DFT results

formula	space group	functional	result
Ta8Pt	I4/mmm, No. 139	GGA-PBEsol	volume of the unit cell 310.9 Å³; number of atoms in the cell 18
α-quartz SiO2	P3221, No. 154	non-SCC DFTB (tight binding)	unit cell volume (Z = 3) 110.6 Å³
SnSSe	P63mc, No. 186	rev-vdW-DF2	volume of the unit cell 148.7 Å³; number of formula units Z 2
VNbC2	R-3m	PET-OMAD-S (machine-learned potential)	cell volume V (hexagonal axes, Z = 6) 237.1 Å³
Sr2CaB6O12	R-3, No. 148	HSE	volume of the unit cell (hexagonal axes, Z = 3) 751.1 Å³
spinel CdAl2O4	-	LDA	unit-cell volume (56 atoms) 575.1 Å³; volume per atom 10.27 Å³
TaCoNi2	Amm2	r²SCAN	volume of the unit cell 189.7 Å³; number of formula units Z 4; volume per atom 11.85 Å³
Zn4In5RhV2O18	C2/m, No. 12	r²SCAN	cell volume 696.0 Å³; number of formula units Z 2